First-principles data

| Compound | Space group | Functional | Result |
|---|---|---|---|
| trigonal PbMgSSe | P3m1, No. 156 | LDA | cell volume 119.7 Å³; number of atoms in the cell 4 |
| orthorhombic calcium lanthanum gallium oxide (CaLaGa₃O₇) | Cmm2, No. 35 | HSE06 | cell volume 669.6 Å³; number of atoms in the cell 48; volume per atom 13.95 Å³ |
| cubic Ca₃SiO | Pm3̄m, No. 221 | r2SCAN+rVV10 | cell volume 102.6 Å³; number of formula units Z 1; volume per atom 20.52 Å³ |
| rhombohedral tantalum gallium carbide (Ta₂GaC) | R3m, No. 160 | PET-MAD-S 1.6 (machine-learned potential) | cell volume (hexagonal axes) 169.1 Å³; number of formula units Z 3 |
| tetragonal Ti₈C₂N₅ | P4₁2₁2, No. 92 | r2SCAN | cell volume (60 atoms) 618.6 Å³ |
| monoclinic Nb-Pt compound NbPt | P2/m, No. 10 | mBEEF | cell volume (6 atoms) 94.14 Å³ |
| hollandite IrO₂ | - | r2SCAN | cell volume 319.9 Å³; number of atoms in the cell 24 |
| monoclinic Co-Ni-Al compound Co₂NiAl | C2/m, No. 12 | PET-OMat-S (machine-learned potential) | cell volume 91.11 Å³; number of atoms in the cell 8 |
| orthorhombic Sc-Au-Zn compound Sc₃Au₂Zn₉ | Immm, No. 71 | r2SCAN | cell volume (Z = 2) 464.8 Å³ |
| orthorhombic strontium tin zirconium oxide (SrSnZr₂O₆) | Pmm2, No. 25 | WC | cell volume 142.4 Å³; number of atoms in the cell 10 |
| tetragonal Cs-Ag-Pb compound CsAgPb₃ | I4̄m2, No. 119 | LDA | cell volume (10 atoms) 320.0 Å³ |
| tetragonal lead zinc sulfide (PbZnS₂) | I4/mcm, No. 140 | r2SCAN | cell volume (16 atoms) 336.7 Å³ |
| orthorhombic cesium nickel arsenide (Cs₂NiAs₂) | Pmma, No. 51 | r2SCAN | cell volume 359.4 Å³; number of atoms in the cell 10; volume per atom 35.94 Å³ |
| rhombohedral molybdenum titanium nitride (MoTiN₂) | R3̄m, No. 166 | PBEsol | cell volume (hexagonal axes) 114.7 Å³; number of atoms in the cell 12 |
| orthorhombic SiTe₂ | Fdd2, No. 43 | PBEsol | cell volume (Z = 24) 2680 Å³ |
| orthorhombic PbIBr | Pnma, No. 62 | rev-vdW-DF2 | cell volume 405.7 Å³; number of formula units Z 4 |